First-principles data

Formula & Symmetry & Functional & Result \\
\hline
SrC4O4·3H2O & P-1 & r2SCAN+rVV10 & shortest H–O bond length 0.98 angstrom; shortest C–O bond length 1.25 angstrom; shortest Sr–O bond length 2.51 angstrom \\
PtAuSn2 & #59 & r2SCAN & shortest Au–Sn bond length 2.67 angstrom; shortest Pt–Sn bond length 2.71 angstrom \\
SrScIn & #129 & r2SCAN & shortest Sc–In bond length 2.97 angstrom; shortest Sr–In bond length 3.41 angstrom \\
FeAuO4 & #109 & r2SCAN+U & shortest Fe–O bond length 1.96 angstrom; shortest Au–O bond length 1.99 angstrom \\